DFT results

PBEsol+DMFT gives MgRu₂CoC (P4/mmm) an electronic specific heat coefficient Cel/T of 18.375 mJ/(mol K²).

DFT (r2SCAN) gives ordered Y₂CTe₀.₅S₀.₅ (P6̄m2) a distance to the convex hull of 23 meV/atom, a cohesion energy of 5.91 eV atom⁻¹, a DOS at the Fermi level of 0.13 per eV per atom, an unenhanced Sommerfeld coefficient γ of 1.20 mJ/(mol K²), a crystallographic density Dx of 5.39 g/cm^3 and a formation energy with SOC of -1.291 eV atom⁻¹.

DFT (r2SCAN) predicts that CrNiRh6 (P4/mmm) has a distance to the convex hull of 9 meV/atom, a cohesion energy of 5.17 eV atom⁻¹, a DOS at the Fermi level of 0.92 per eV per atom, an unenhanced Sommerfeld coefficient γ of 17.36 mJ/(mol K²) and a crystallographic density Dx of 11.35 g/cm^3.

DFT (r2SCAN) gives Ni2TiIn (Fm-3m) a vibrational contribution to the entropy at 50 K of 15.2 J/(mol K), a vibrational contribution to the entropy at 100 K of 47.2 J/(mol K), a vibrational contribution to the entropy at 200 K of 101.6 J/(mol K), a vibrational contribution to the entropy at 298 K of 138.0 J/(mol K), a vibrational contribution to the entropy at 600 K of 205.6 J/(mol K) and a vibrational contribution to the entropy at 1000 K of 256.4 J/(mol K).

r2SCAN+rVV10 gives AgSe₆I₂ (P1̄) a distance to the convex hull of 28 meV/atom, a cohesion energy of 2.51 eV atom⁻¹, a DOS at the Fermi level of 0.53 per eV per atom, an unenhanced Sommerfeld coefficient γ of 11.16 mJ/(mol K²), a crystallographic density Dx of 5.35 g/cm^3 and a formation energy with SOC of -0.037 eV atom⁻¹.

PBEsol+DMFT predicts that Co5Hg (Cmmm) has an electronic specific heat coefficient Cel/T of 145.38 mJ/(mol K²).

DFT (r2SCAN) predicts that ordered Hf₀.₅Zr₀.₅O₂ (P2₁) has a heat capacity Cv at 50 K of 6.6 J/(mol K), a heat capacity Cv at 100 K of 21.0 J/(mol K), a heat capacity Cv at 200 K of 43.8 J/(mol K), a heat capacity Cv at 298 K of 56.4 J/(mol K), a heat capacity Cv at 600 K of 69.3 J/(mol K) and a heat capacity Cv at 1000 K of 72.6 J/(mol K).

PBEsol+DMFT gives CoPt₄ (I4/mmm) (+0.8% (001) biaxial strain) an electronic specific heat coefficient Cel/T of 58.75 mJ/(mol K²).

DFT (r2SCAN) predicts that Sc2MgN (P63/mmc) has a distance to the convex hull of 48 meV/atom, a cohesion energy of 4.71 eV atom⁻¹, a DOS at the Fermi level of 0.51 per eV per atom, an unenhanced Sommerfeld coefficient γ of 4.80 mJ/(mol K²) and a crystallographic density Dx of 2.99 g/cm^3.

DFT (r2SCAN) predicts that CrFeSb (F4̄3m) has a distance to the convex hull of 182 meV/atom, a cohesion energy of 3.48 eV atom⁻¹, a DOS at the Fermi level of 0.63 per eV per atom, an unenhanced Sommerfeld coefficient γ of 4.41 mJ/(mol K²), a crystallographic density Dx of 6.95 g/cm^3 and a formation energy with SOC of 0.087 eV atom⁻¹.

DFT (r2SCAN) gives Co₂MnS₄ (Fd3̄m) a vibrational contribution to the entropy at 50 K of 7.0 J/(mol K), a vibrational contribution to the entropy at 100 K of 32.9 J/(mol K), a vibrational contribution to the entropy at 200 K of 100.8 J/(mol K), a vibrational contribution to the entropy at 298 K of 156.8 J/(mol K), a vibrational contribution to the entropy at 600 K of 269.5 J/(mol K) and a vibrational contribution to the entropy at 1000 K of 357.0 J/(mol K).

first-order quasi-harmonic phonons in HSE06 (with r2SCAN's k-mesh correction) predicts that inverse spinel Mg₂SnO₄ (Imma) has an orientationally averaged CLTE at T = 300 K calculated with HSE06 of 7.0 10⁻⁶/K, a mean linear thermal expansion coefficient from 300 to 1000 K calculated with HSE06 of 8.8 10⁻⁶/K, a HSE06 Grüneisen parameter γ at 300 K of 1.13, a (∂P/∂T)_V at 300 K (HSE06) of 2.99 MPa/K, a Reuss bulk modulus BR at 300 K (HSE06) of 140.7 GPa and a constant-pressure heat capacity Cp at 300 K (HSE06) of 130.9 J/(mol K).

PBEsol+DMFT gives Sr2RuCuO6 (I4/m) an electronic specific heat coefficient Cel/T of 88.85 mJ/(mol K²).

PBEsol+DMFT predicts that ZrNbSi2Bi2 (P4mm) has an electronic specific heat coefficient Cel/T of 4.314 mJ/(mol K²).

DFT (r2SCAN) predicts that Mg₂TiPt₃ (P4/mmm) has a distance to the convex hull of 9 meV/atom, a cohesion energy of 5.13 eV atom⁻¹, a DOS at the Fermi level of 0.38 per eV per atom, an unenhanced Sommerfeld coefficient γ of 5.34 mJ/(mol K²), a crystallographic density Dx of 12.19 g/cm^3 and a formation energy with SOC of -0.915 eV atom⁻¹.

DFT (r2SCAN) predicts that ScPtZn₂ (Fm3̄m) has a distance to the convex hull of 53 meV/atom, a cohesion energy of 3.89 eV atom⁻¹, a DOS at the Fermi level of 0.32 per eV per atom, an unenhanced Sommerfeld coefficient γ of 3.04 mJ/(mol K²), a crystallographic density Dx of 10.1 g/cm^3 and a formation energy with SOC of -0.720 eV atom⁻¹.